First-principles data

ordered ZnTe₀.₂₅Se₀.₇₅ (Cm) / Stillinger-Weber (force field) / volume per atom 31.7 Å^3/atom